Crystal & Space group & Method & Remark & Formation energy [eV/atom] & experiment \\
\hline
ScNiGa2 & Cmcm & DFT (r2SCAN) & - & -0.7 & - \\
pyrite-type ZnSe$_2$ & - & r²SCAN+rVV10 & - & -0.4 & - \\
C$_9$H$_{11}$NO$_5$S & P2$_1$, monoclinic & r²SCAN+rVV10 & - & -0.5 & - \\
Mg$_3$Ir$_5$Si$_2$ & P4/mbm, tetragonal & DFT (r2SCAN) & - & -0.6 & - \\
Y$_3$As$_2$ & Pnma, orthorhombic & r²SCAN+rVV10 & - & -1.4 & - \\
K$_3$BSe$_3$ & C2/c, monoclinic & r²SCAN+rVV10 & - & -1.1 & - \\
Pd$_{12}$Al$_3$Bi & P4/mmm, tetragonal & DFT (r2SCAN) & - & -0.5 & - \\
Cs$_2$Pd$_3$ThS$_6$ & Fmmm, orthorhombic & r²SCAN+rVV10 & - & -1.3 & - \\
BaLaPd$_2$Ga$_2$ & P-3m1, trigonal & DFT (r2SCAN) & - & -0.7 & - \\
Sn$_2$Ge$_5$Se$_7$ & R-3m, rhombohedral & PET-OMAD-S (machine-learned potential) & - & -0.3 & - \\
Ni$_2$B & I4/mcm, tetragonal & DFT (LDA) & doubtful: it includes the strain energy of another functional's geometry & -0.3 & formation enthalpy = -63.8 kJ/mol, or -0.22 eV/atom (tetragonal, 298 K) \\
CuAgCdGeTe$_4$ & I-4, tetragonal & r²SCAN-L & - & -0.2 & - \\